Simulation summary

With Boltzmann equation in r2SCAN+U, we obtain for BaCu14O8 (F222) (temperature: 300) a mean phonon thermal conductivity κ$_{ph}$ at 300 K calculated using r2SCAN with a Hubbard U correction of 1.07 W m-1 K-1, a r2SCAN+U BTE phonon thermal conductivity κ$_{ph}$ in the direction of poorest heat conduction at 300 K of 0.78 W m-1 K-1, a κ$_L$,max/κ$_L$,min at 300 K from the r²SCAN+U phonon BTE of 1.83, an average phonon linewidth-to-frequency ratio at 300 K from the Boltzmann transport equation with r2SCAN+U of 3.44 % and a κ$_C$/(κ$_P$ + κ$_C$) at T = 300 K (r2SCAN+U phonon BTE) of 32.02 %.